Computed values

Crystal	Symmetry	Method	Result
Ca3ZrSn2O9	Cmmm	PBE	conventional cell volume (Z = 2) 412.4 Å³
rhombohedral SrMgO2	No. 166	rigid-ion Morse (force field)	conventional cell volume (hexagonal axes) 155.4 Å³; number of formula units Z 3
tetragonal Ta4NbIr5	No. 123	r2SCAN	conventional cell volume 158.3 Å³; number of formula units Z 1
monoclinic Ga4P2AsSb	No. 8	GFN1-xTB (tight binding)	conventional cell volume (16 atoms) 388.5 Å³; volume per atom 24.28 Å³
Na2Bi2Al2O7	P-3	r2SCAN	conventional cell volume (Z = 1) 197.2 Å³
HfZr7C6N2	C2/m	PET-OMat-S (machine-learned potential)	conventional cell volume 408.6 Å³; number of formula units Z 2
tetragonal Cu2MnHfS4	No. 121	r2SCAN	conventional cell volume (16 atoms) 322.8 Å³
CuCdSb	F-43m	PBEsol	conventional cell volume (12 atoms) 245.2 Å³
Li2B3C3	P63/mcm	r2SCAN	conventional cell volume (Z = 2) 135.8 Å³; volume per atom 8.490 Å³
tetragonal In2AsSb	No. 115	r2SCAN	conventional cell volume 127.2 Å³; number of formula units Z 1
CsCl-type TlI	Pm-3m	LDA	conventional cell volume 67.34 Å³; number of formula units Z 1
rhombohedral PbGe4Se3Te2	No. 160	r2SCAN	conventional cell volume (hexagonal axes, 30 atoms) 796.0 Å³; volume per atom 26.53 Å³
orthorhombic CaSiN2 (calcium silicon nitride)	No. 33	r2SCAN	conventional cell volume (Z = 4) 198.2 Å³
orthorhombic MgNi2O4	No. 74	r2SCANh	conventional cell volume (Z = 4) 274.7 Å³
Cs2CuFeO4	I-4	r2SCAN+rVV10	conventional cell volume 281.9 Å³; number of atoms in the cell 16
hexagonal Ti6AgGe	No. 187	r2SCAN+SOC	conventional cell volume (8 atoms) 131.4 Å³